Mo5W2V (I4/mmm, tetragonal)
functional: r2SCAN
interband contribution to ε_2 at 3 eV: 23
interband contribution to ε_2 at 5 eV: 22

GaPdGe (F-43m, cubic)
functional: r2SCAN
interband contribution to ε_2 at 3 eV: 14
interband contribution to ε_2 at 5 eV: 5.3

Pt5Pd4Co (P4/mmm, tetragonal)
functional: r2SCAN
interband contribution to ε_2 at 0.5 eV: 129
interband contribution to ε_2 at 0.75 eV: 74
interband contribution to ε_2 at 1 eV: 51
interband contribution to ε_2 at 1.25 eV: 38
interband contribution to ε_2 at 1.5 eV: 31
interband contribution to ε_2 at 2 eV: 20

Ga3AgPt4Y2 (P-4m2, tetragonal)
functional: r2SCAN
interband contribution to ε_2 at 3 eV: 8.7
interband contribution to ε_2 at 5 eV: 6.8

Al4Pt4Sr3 (I-43m, cubic)
functional: r2SCAN
interband contribution to ε_2 at 3 eV: 10
interband contribution to ε_2 at 5 eV: 5.3

Ta2Se (P4/nmm, tetragonal)
functional: r2SCAN+rVV10
interband contribution to ε_2 at 0.5 eV: 56
interband contribution to ε_2 at 0.75 eV: 37
interband contribution to ε_2 at 1 eV: 33
interband contribution to ε_2 at 1.25 eV: 42
interband contribution to ε_2 at 1.5 eV: 28
interband contribution to ε_2 at 2 eV: 15

Sn3HfLa (P6_3/mmc, hexagonal)
functional: r2SCAN
interband contribution to ε_2 at 0.5 eV: 28
interband contribution to ε_2 at 0.75 eV: 37
interband contribution to ε_2 at 1 eV: 41
interband contribution to ε_2 at 1.25 eV: 30
interband contribution to ε_2 at 1.5 eV: 23
interband contribution to ε_2 at 2 eV: 29

GaZnCo2 (P4/mmm, tetragonal)
functional: r2SCAN
interband contribution to ε_2 at 3 eV: 11
interband contribution to ε_2 at 5 eV: 11

RuLaCa2 (Cmcm, orthorhombic)
functional: r2SCAN+rVV10
interband contribution to ε_2 at 3 eV: 9.4
interband contribution to ε_2 at 5 eV: 4.1

Ba2Pt6SnP (C2/m)
functional: r2SCAN
interband contribution to ε_2 at 3 eV: 12
interband contribution to ε_2 at 5 eV: 5.2

CuHf2Ge4 (Cmcm, orthorhombic)
functional: r2SCAN
interband contribution to ε_2 at 0.5 eV: 42
interband contribution to ε_2 at 0.75 eV: 45
interband contribution to ε_2 at 1 eV: 43
interband contribution to ε_2 at 1.25 eV: 32
interband contribution to ε_2 at 1.5 eV: 32
interband contribution to ε_2 at 2 eV: 27

La4Pd12In (Im-3m)
functional: r2SCAN
interband contribution to ε_2 at 0.5 eV: 34
interband contribution to ε_2 at 0.75 eV: 35
interband contribution to ε_2 at 1 eV: 30
interband contribution to ε_2 at 1.25 eV: 20
interband contribution to ε_2 at 1.5 eV: 16
interband contribution to ε_2 at 2 eV: 18

Pd5AgP (P4/mmm)
functional: r2SCAN
interband contribution to ε_2 at 3 eV: 13
interband contribution to ε_2 at 5 eV: 4.7

Al12MgY4 (Im-3m, cubic)
functional: r2SCAN
interband contribution to ε_2 at 0.5 eV: 104
interband contribution to ε_2 at 0.75 eV: 47
interband contribution to ε_2 at 1 eV: 47
interband contribution to ε_2 at 1.25 eV: 45
interband contribution to ε_2 at 1.5 eV: 42
interband contribution to ε_2 at 2 eV: 28

LiPd2Al4 (R-3m)
functional: r2SCAN
interband contribution to ε_2 at 3 eV: 12
interband contribution to ε_2 at 5 eV: 5.8

Ba5SrIn3 (P63/mcm)
functional: r2SCAN
interband contribution to ε_2 at 3 eV: 8.2
interband contribution to ε_2 at 5 eV: 3.5

PtPd5Fe4 (P4/mmm, tetragonal)
functional: r2SCAN
interband contribution to ε_2 at 3 eV: 12
interband contribution to ε_2 at 5 eV: 5.7

Hf3NiC (Cmcm)
functional: r2SCAN
interband contribution to ε_2 at 0.5 eV: 55
interband contribution to ε_2 at 0.75 eV: 41
interband contribution to ε_2 at 1 eV: 32
interband contribution to ε_2 at 1.25 eV: 30
interband contribution to ε_2 at 1.5 eV: 29
interband contribution to ε_2 at 2 eV: 18

Sc2ZrAs2 (P4/mbm)
functional: r2SCAN
interband contribution to ε_2 at 0.5 eV: 45
interband contribution to ε_2 at 0.75 eV: 30
interband contribution to ε_2 at 1 eV: 21
interband contribution to ε_2 at 1.25 eV: 15
interband contribution to ε_2 at 1.5 eV: 16
interband contribution to ε_2 at 2 eV: 16

Ga4Pd4La3 (Immm, orthorhombic)
functional: r2SCAN
interband contribution to ε_2 at 0.5 eV: 87
interband contribution to ε_2 at 0.75 eV: 59
interband contribution to ε_2 at 1 eV: 37
interband contribution to ε_2 at 1.25 eV: 22
interband contribution to ε_2 at 1.5 eV: 15
interband contribution to ε_2 at 2 eV: 9.3

In5Pd2Mg5 (C2/m, monoclinic)
functional: r2SCAN
interband contribution to ε_2 at 3 eV: 7.9
interband contribution to ε_2 at 5 eV: 3.0

Sn2SbSe (P4/mmm, tetragonal)
functional: r2SCAN+rVV10
interband contribution to ε_2 at 3 eV: 13
interband contribution to ε_2 at 5 eV: 3.2

V2C (divanadium carbide) (P-3m1, trigonal)
functional: r2SCAN
interband contribution to ε_2 at 0.5 eV: 76
interband contribution to ε_2 at 0.75 eV: 54
interband contribution to ε_2 at 1 eV: 40
interband contribution to ε_2 at 1.25 eV: 33
interband contribution to ε_2 at 1.5 eV: 31
interband contribution to ε_2 at 2 eV: 30

OsLaSi (P4/nmm, tetragonal)
functional: r2SCAN
interband contribution to ε_2 at 3 eV: 12
interband contribution to ε_2 at 5 eV: 11